formula; symmetry; case; functional; electronic heat capacity coefficient γ [mJ/(mol K²)]
AuPd; Pmmn; cell parameters taken from AuCu; PBEsol+DMFT; 2.464
Pd8GaTe2; P-1; (001) surface, 12.7 Å film; PBEsol+DMFT; 10.56
NbMoCN; P-6m2; 4 + 4 superlattice; PBEsol+DMFT; 7.240
VRu8; I4/mmm; -; PBEsol+DMFT; 34.560
Ca2MgCoRh; C2/c; -; PBEsol+DMFT; 38.480
DyCuNiGe2; I-4m2; -4.5% strain applied along the [100] axis; PBEsol+DMFT; 5.165
Sc2V2O7(010); C2/m; 8.9 Å thin film; PBEsol+DMFT; 97.36
V5Tl; Cmmm; -; PBEsol+DMFT; 13.296